Calculated properties

Formula, Symmetry, System, Functional, Remark, Result
rhombohedral Sb(0001)/cubic ScS(100), -, -, r2SCAN+rVV10, -, work per unit area to separate the interface into two free surfaces 0.749 J/m^2; smallest cross-interface atomic separation 3.03 Å; Φ(Sb) − Φ(ScS) 1.55 eV
ScAuSi, No. 187, -, r2SCAN + spin-orbit coupling, "The undoped crystal's own electrons and holes change the coefficient by 10 μV/K or more up to 10²⁰ per cm³ at 300 K, up to 10²⁰ at 600 K and up to 10²⁰ at 900 K, and the second set's often at heavier doping and lower temperature too. Those values, of which some even have their sign reversed, hang on the overlap, and on giving electrons and holes the same relaxation time. r2SCAN can close a real gap. HSE06 gives these bands no gap", "S (undoped, 300 K) -3 μV/K; S (undoped, 600 K) 0 μV/K; S (undoped, 900 K) 10 μV/K"
Na₂AlUS₅, No. 36, -, r2SCAN meta-GGA, -, ⟨q_Bader⟩(Na) 0.88 e; ⟨q_Bader⟩(Al) 2.32 e; ⟨q_Bader⟩(U) 2.17 e; ⟨q_Bader⟩(S) -1.25 e
TiGa₂Al, No. 139, -, r2SCAN meta-GGA, -, plasma frequency ωp 4.57 eV; √⟨v_F²⟩ 5.85 ×10⁵ m/s; product of electrical resistivity ρ and carrier mean free path λ 14.5 ×10⁻¹⁶ Ω m²; min. plasma freq. 4.41 eV; maximum plasma energy ħω_p 4.65 eV; figure of merit ρλ along the optimal transport axis 13.9 ×10⁻¹⁶ Ω m²
Ba₄AgAuO₆, No. 63, "Pm atom occupying an Ag lattice site (Pm_Ag), growth conditions giving the lowest defect formation energy", r2SCAN with HSE06 band edges, -, formation energy in the +2 charge state with the Fermi level at the valence band maximum -0.06 eV; formation energy in the 0 charge state with the Fermi level at the valence band maximum 3.85 eV
Ti₁₀Hg₂PbB₁₆, No. 156, -, r2SCAN meta-GGA, -, mean atomic volume 10.6 A^3/atom
Ta₂WSiC₄, No. 156, -, GGA-PBEsol, -, mean atomic volume 12.7 A^3/atom
RaMg₂H₆, No. 123, -, r2SCAN meta-GGA, -, E_hull 53 meV/atom; cohesive energy per atom 2.45 eV per atom; ρ 3.57 g/cm3; SOC-corrected formation energy -0.350 eV per atom
Cs₂FeVS₄, No. 70, -, r2SCAN+rVV10, -, E_hull 0.0 meV/atom; cohesive energy per atom 4.27 eV per atom; ρ 3.58 g/cm3
Hf6BeGe2, P-62m, -, r2SCAN meta-GGA, -, magnetic moment 0.00 μB/atom
non-crystalline AlN, -, "K interstitial (Kᵢ), averaged over sites", HSE06 hybrid DFT, this method failed its lab check in oxides; a learned potential made the glass; the carrier often lies away from the defect, (0/+1) CTL above the VBM 2.94 eV; (0/+1) CTL below the CBM 0.58 eV
KSbO(OH)₄, No. 2, -, r2SCAN + spin-orbit coupling, -, spin-orbit-induced spin splitting in the valence band 0.00 meV; α (VB spin splitting) 0.00 eV Å; conduction band spin-splitting energy 0.00 meV; SOC-induced spin-splitting parameter α (conduction band) 0.00 eV Å